Computed values

Crystal, Symmetry, Functional, Result
CuCo2La2, Immm, r2SCAN + SOC, orbital moment per Co atom (M ∥ a) 0.071 μ_B
Ir3CrNa4S8, R-3m, r2SCAN + SOC, orbital moment per Ir atom (M ∥ a) -0.005 μ_B
1T-VSeS, -, r2SCAN + SOC, orbital moment per V atom (M ∥ c) -0.017 μ_B; orbital moment per S atom (M ∥ c) -0.001 μ_B; orbital moment per V atom (M ∥ a) -0.021 μ_B; orbital moment per S atom (M ∥ a) 0.002 μ_B
MnCr14V, Cmmm, r2SCAN + SOC, orbital moment per V atom (M ∥ c) -0.016 μ_B
CrON, C2/m, r2SCAN + SOC, orbital moment of Cr with magnetisation in the [1 0.75 −0.66] direction -0.023 μ_B; orbital moment of Cr with magnetisation in the [−0.09 1 0.22] direction -0.020 μ_B
CuPt4NiFe2, P4mm, r2SCAN + SOC, orbital moment per Ni atom (M ∥ c) 0.056 μ_B
Fe3ScB2, P6/mmm, r2SCAN + SOC, orbital moment per Sc atom (M ∥ c) -0.006 μ_B; orbital moment per Fe atom (M ∥ c) 0.046 μ_B; orbital moment per Fe atom (M ∥ a) 0.048 μ_B
CuNi9Sc2, P4/mmm, r2SCAN + SOC, orbital moment per Cu atom (M ∥ c) 0.007 μ_B; orbital moment per Cu atom (M ∥ a) 0.004 μ_B
InZnFe6N2, R-3m, r2SCAN + SOC, orbital moment per In atom (M ∥ a) 0.000 μ_B
CrRuF6, R-3, r2SCAN + SOC, orbital moment per Cr atom (M ∥ c) -0.017 μ_B; orbital moment per Ru atom (M ∥ c) 0.005 μ_B; orbital moment per Cr atom (M ∥ a) -0.026 μ_B; orbital moment per Ru atom (M ∥ a) 0.102 μ_B
NiRh4AuGa2, P4/mmm, r2SCAN + SOC, orbital moment per Ni atom (M ∥ c) 0.088 μ_B; orbital moment per Au atom (M ∥ c) 0.031 μ_B; orbital moment per Ni atom (M ∥ a) 0.079 μ_B; orbital moment per Au atom (M ∥ a) 0.026 μ_B
AlCo2La, P63/mmc, r2SCAN + SOC, orbital moment per Co atom (M ∥ c) 0.056 μ_B; orbital moment per Co atom (M ∥ a) 0.077 μ_B
Hf2VAuC, P4/mmm, r2SCAN + SOC, V orbital magnetic moment (spin quantization axis along b) -0.059 μ_B; orbital moment per V atom (M ∥ c) -0.061 μ_B
CoS, P63/m, r2SCAN + SOC, orbital moment per Co atom (M ∥ c) 0.064 μ_B; orbital moment per Co atom (M ∥ a) 0.065 μ_B
Mg2CrNb2O8, C2/c, r2SCAN + SOC, Cr orbital magnetic moment (spin quantization axis along b) -0.030 μ_B
Sr6ScCr(BO3)6, R-3, r2SCAN + SOC, orbital moment per Cr atom (M ∥ c) -0.025 μ_B; orbital moment per Cr atom (M ∥ a) -0.025 μ_B